First-principles data

hexagonal Pd3Ru3GeSi2 (P-6, no. 174) / PBE (remark: another spin order may be lower) / total moment μ_tot 0.99 μB per formula unit
post-perovskite calcium iridate / LAK (remark: other calculations of this phase find no net moment) / net moment per formula unit 1.0 μB